| compound | symmetry | method | remark | magnetic moment [μB per atom] |
|---|---|---|---|---|
| Mn₅Co₃Si₂ | I4₁md | r²SCAN+rVV10 | - | 0.00 |
| LaTh | P4/mmm | r2SCAN | - | 0.00 |
| Y₇Sc₂Rh₃Cu₃ | R3 | r2SCAN | - | 0.00 |
| NaO₃ | Imm2 | r2SCAN | - | 0.00 |
| Ba2MgB6O12 | R-3m | r2SCAN | - | 0.00 |
| Ni₃InPbS₂ | R3̄m | r2SCAN | - | 0.00 |
| La4Cu5Sb8 | P4mm | r2SCAN | - | 0.00 |
| Cs₂Ti₃O₇ | P4̄2₁m | r²SCAN+rVV10 | - | 0.00 |
| Rb₂AuSb | Cmcm | r²SCAN+rVV10 | - | 0.00 |
| Zn₅SbTe₃Br | P1 | r2SCAN | - | 0.00 |
| Sm2NiBi4 | P-4m2 | r2SCAN | 4f moments left out | 0.00 |
| BaUO₂F₄ | I4̄ | r2SCAN | - | 0.00 |
| EuIr₃P | I4/mmm | r2SCAN | - | 1.28 |
| BaSrMg₂Rh | Pmmn | r2SCAN | - | 0.00 |
| YAgS2 | Pnma | r2SCAN | - | 0.00 |
| Zn2PCl | P-4m2 | r²SCAN+rVV10 | - | 0.00 |
| CdSb2O6 | P-31m | r²SCAN+rVV10 | - | 0.00 |
| ScMo₂Sn₆ | C222 | r2SCAN | - | 0.00 |
| Mg₂PtSi | Fm3̄m | r2SCAN | - | 0.00 |
| Ba₂MoO₅ | P4mm | r²SCAN+U | - | 0.00 |
| KPO₃ | Cmc2₁ | PBE | - | 0.00 |
| LiAl(SeO₃)₂ | P3 | r2SCAN | - | 0.00 |
| CsAg₂HS₂ | P3m1 | r2SCAN | - | 0.00 |
| Th₅BBi₃ | P6₃/mcm | r²SCAN+rVV10 | - | 0.00 |